Calculated properties

Ti (10$\bar{1}$0) [P6$_3$/mmc]/AlP (110) [F$\bar{4}$3m] interface, coincidence cell 3 | r²SCAN+rVV10 | shortest distance across: 2.41 Å | interface dipole: -0.633 eV
Pd$_3$Te$_2$ (010) [Cmcm]/YNiBi (110) [F$\bar{4}$3m] interface | r²SCAN+rVV10 | shortest distance across: 2.55 Å | interface dipole: 1.14 eV
HfN (100) [Fm$\bar{3}$m]/Pd$_2$Si (10$\bar{1}$0) [P$\bar{6}$2m] interface | r²SCAN+rVV10 | shortest distance across: 2.24 Å | contact potential: -2.49 eV
Ima2 Sr2In2O5(100) on C2/m Al2O3(100) | r²SCAN+rVV10 | shortest distance across: 1.81 Å | interface dipole: -0.51 eV
CoSn$_2$ (100) [I4/mcm]/AlGaAs$_2$ (100) [P$\bar{4}$m2] [zincblende (110)] interface | r²SCAN+rVV10 | shortest distance across: 2.62 Å | interface dipole: -0.373 eV
P43212 SiO2(001) on I-4 Cu2ZnSnS4(001) | r²SCAN+rVV10 | shortest distance across: 1.93 Å | interface dipole: 1.41 eV
orthorhombic CaAg (010) on top of orthorhombic Ag₂BaSnSe₄ (010) | r²SCAN+rVV10 | shortest distance across: 2.79 Å | interface dipole: -1.63 eV
TiSi$_2$ (021) [Cmcm]/HfO$_2$ (110) [Fm$\bar{3}$m] interface | r²SCAN+rVV10 | shortest distance across: 1.70 Å | interface dipole: 2.32 eV
ZrGe$_2$ (001) [Cmcm]/RuAl$_2$ (111) [Fddd] interface | r²SCAN+rVV10 | shortest distance across: 2.38 Å | interface dipole: 0.00 eV
La$_2$BiO$_2$ (101) [I4/mmm]/CaPtO$_3$ (010) [Cmcm] interface | r²SCAN+rVV10 | shortest distance across: 2.21 Å | interface dipole: -5.73 eV
LaZn (110) [Pm$\bar{3}$m]/AlInN$_2$ (100) [Pmc2$_1$] [wurtzite (11-20)] interface | r²SCAN+rVV10 | shortest distance across: 1.99 Å | interface dipole: -0.90 eV
Pt (100) [Fm$\bar{3}$m]/CdCN$_2$ (01$\bar{1}$2) [R$\bar{3}$m] interface | r²SCAN+rVV10 | shortest distance across: 2.10 Å | interface dipole: 1.26 eV